DFT results

| compound | symmetry | case | functional | remark | result |
|---|---|---|---|---|---|
| SnPu3Tl3S8 | R-3m, #166 | - | r2SCAN+rVV10 | - | NN Sn–S separation 2.64 Å; NN Pu–S separation 2.77 Å; NN Tl–S separation 3.22 Å |
| Zr6CO | P-31c, #163 | (10-11) surface plane, top layer Zr, then Zr and, on the other side, top layer O, then Zr | r²SCAN | - | average surface formation energy 1.92 J m-2; mean surface stress (f_xx + f_yy)/2 (tension positive) 1.7 N/m |
| FeLa4OS6 | Cm, #8 | - | r²SCAN | - | hole effective mass along the b axis 8.1 m_0; hole effective mass at 17° from [101] 17 m_0; hole effective mass at 27° from [10−1] 44 m_0 |
| In4AuIrSr2 | Amm2, #38 | - | r²SCAN | - | shear modulus G 27.7 GPa; elastic modulus 71.3 GPa; Poisson coefficient 0.28; theoretical density 8.49 g/cc; bulk modulus under hydrostatic loading 52.5 GPa; universal anisotropic index 0.77 |
| VGe2 | I4/mmm | - | r²SCAN | - | density of states N(E) averaged over approximately E_F ± 0.2 eV 0.409 states/eV per atom; average Fermi velocity 5.158 10⁵ m/s |
| Fe5Al6 | Immm | (001) surface, ending in Fe over 2 Al | r²SCAN | - | atom-projected moment m of the Fe atoms closest to the surface 2.39 Bohr magnetons |
| Pt9NiHf2 | P4/mmm, #123 | - | r2SCAN+SOC | - | magnetic anisotropy energy density 0.12 MJ/m³; MCA energy 0.14 meV per magnetic atom |
| double perovskite ReBa2NaO6 | - | (111) surface plane, top layer half a layer of Na, then Ba | r²SCAN | - | surface energy 0.7 J m-2 |
| AlGaScN3 | I4mm, #107 | biaxially strained by +3% in the (110) plane | GGA-PBEsol | - | lowest q = 0 optical phonon frequency ν_opt (minus sign if imaginary) -126.0 cm⁻¹ |
| Bi2AlSc6 | P-62m, #189 | - | r²SCAN | - | average interband dielectric loss factor ε″ over the 800–2500 nm band 20 |
| Gd3CdAlS7 | P63 | - | r2SCAN and HSE06 | signs depend on the cell's orientation | e14 component of the piezoelectric stress tensor 0.07 C/m²; e15 component of the piezoelectric stress tensor 0.05 C/m²; e31 component of the piezoelectric stress tensor -0.21 C/m²; e33 component of the piezoelectric stress tensor -1.04 C/m² |
| PON3F2 | P-1, #2 | - | r2SCAN+rVV10 shifted to the HSE06 gap | - | static refractive index n(0) 1.62; high-frequency dielectric constant 2.61; refractive index n (λ = 589 nm) 1.64; long-wavelength refractive-index anisotropy 0.433; 589 nm birefringence 0.467; Abbe number (ν_d) 41 |
| CuK2F4 | I4/mmm, #139 | - | r²SCAN | - | elastic constant C11 66.7 GPa; elastic constant C12 30.9 GPa; elastic constant C13 34.2 GPa; elastic constant C33 96.8 GPa; elastic constant C44 15.3 GPa; elastic constant C66 20.4 GPa |
| NbScO4 | Pnc2, #30 | calculated at 600 K | r²SCAN | - | cutoff frequency for 50% of the phonon heat transport 83 cm⁻¹; cutoff frequency for 90% of the phonon heat transport 263 cm⁻¹ |
| Rb2Ag2ZrSe4 | C222 | - | r2SCAN+rVV10 | - | average net Bader charge per Rb atom 0.82 e; average net Bader charge per Ag atom 0.18 e; average net Bader charge per Zr atom 1.85 e; average net Bader charge per Se atom -0.96 e |
| AlRuFeNb | P4/nmm, #129 | - | r²SCAN | - | E_form -0.5 eV/atom |
| MgK2C2O6 | R-3m, #166 | neutral vacancy on the magnesium sublattice (V_Mg), 44-atom simulation cell | HLE17 | - | net spin magnetic moment per cell 2.003 Bohr magnetons; maximum local spin moment 0.117 Bohr magnetons |
| Ir2Sr3Sb3 | Cmcm, #63 | 193Ir Mössbauer resonance | r2SCAN+rVV10 | - | chemical isomer shift of Ir relative to iridium metal -0.23 mm/s |
| luzonite-type InGa3P4 | P-43m | neutral In vacancy, In-rich | r²SCAN | - | defect formation energy (no ionic relaxation) 4.72 eV |
| Ba2BiRuO6 | P63/mmc | - | r²SCAN | - | NN Ru–O separation 1.88 Å; NN Bi–O separation 2.14 Å; NN Ba–O separation 2.87 Å |
| CTiV | P-3m1, #164 | 4:4 superlattice | TM | doubtful: the cell isn't fully relaxed | computed energy gap 0.0 eV |
| CuGeF6 | P-1, #2 | (10-1) surface plane, top layer F, then 2 F, from the bulk band edges | r²SCAN | - | surface ionisation energy 8.2 eV |
| K4(H6TeO6)(P4O12)·2H2O | C2/c | (001) surface, ending in 2 H over HO2 (out of KH2O3), O and Te, from the bulk band edges | HSE | - | surface ionisation energy 7.7 eV |
| Zn3CdS4 | P-4m2, #115 | - | GGA-PBEsol | - | lowest q = 0 optical phonon frequency ν_opt (minus sign if imaginary) 55.33 cm⁻¹; lattice thermal conductivity (κ_xx + κ_yy + κ_zz)/3 at room temperature 13.46 W/(m·K); in-plane (⊥ c) lattice thermal conductivity at room temperature 14.82 W/(m·K); isotopically pure lattice thermal conductivity κ_pure at room temperature, averaged over x, y and z 14.44 W/(m·K) |